Simulation summary

Compound  Symmetry  Case  Functional  Remark  Result
Mo2Cs3Br9  P63/mmc  300 K  r2SCAN+U+rVV10  -  cubic forces at classical thermal displacements percent of harmonic 23; four phonon percent of heat carrying phonons scattering 14; tunnelling percent of conductivity 22
C18H20N2NiO4  P-1  -  DFT-HSE06  -  calculated band gap 3.18 eV
Sr2Ni3Ge5  Ibam  -  DFT-r2SCAN  -  net magnetic moment 0.00 μB per atom
RhGeTe  P21/c  -  DFT-r2SCAN  -  gap slope with pressure 10.3 meV/GPa; calculated gap slope with log volume -1.20 eV; calculated least direct gap slope with log volume -2.24 eV; hydrostatic bulk modulus 116 GPa
Ag5Ge2O6  P-31m  -  DFT-r2SCAN  -  mean Bader basin volume (Ag) 15.9 Å³; mean Bader basin volume (Ge) 6.8 Å³; mean Bader basin volume (O) 11.5 Å³
Sn3In3Au4  Cm  -  DFT-r2SCAN  -  electrons per atom (filled shells, Au 5d) 9.6; band centre from the Fermi level (filled shells, Au 5d) -5.26 eV; electrons per atom (filled shells, In 5s) 1.3; band centre from the Fermi level (filled shells, In 5s) -5.54 eV; electrons per atom (filled shells, In 5p) 2.0; band centre from the Fermi level (filled shells, In 5p) -3.87 eV
Mo2ZrO8  C2/c  -  DFT-r2SCAN  -  static dielectric constant 13.6
C6H8KN5O2(100)  C2/c  outermost layer H, subsurface H and H  r2SCAN+rVV10  -  filled surface states above valence top 0.20 eV; tensile surface stress averaged over directions 0.1 N/m
AuSr  P21/m  -  DFT-r2SCAN  -  states at the Fermi level per eV per atom of its element (Sr 4d) 0.55; states at the Fermi level per eV per atom of its element (Au 5d) 0.036
SnZn2GeAs4  I-4  -  DFT-r2SCAN  signs depend on the cell's orientation  piezoelectric stress coefficient (e14) 0.09 C/m²; piezoelectric stress coefficient (e15) -0.02 C/m²; piezoelectric stress coefficient (e31) -0.01 C/m²; piezoelectric stress coefficient (e36) 0.14 C/m²
NdSO5H  P21/c  vacant H site, under the most favorable growth conditions for the defect  r2SCAN with HSE06 band edges  -  formation energy with Fermi level at valence band top (charge +1) 0.34 eV; formation energy with Fermi level at valence band top (charge 0) 1.59 eV; formation energy with Fermi level at valence band top (charge -1) 3.94 eV
Hg3Li5  Cmmm  -  DFT-r2SCAN  -  unscreened plasma energy of free electrons 6.49 eV; least unscreened plasma energy over polarisations 6.40 eV; lowest plasmon 7.10 eV; plasmonic quality −ε1/ε2 at 633 nm 1.9; sunlight absorbed by an opaque piece 16 %; daylight through a 10 nm film 33 %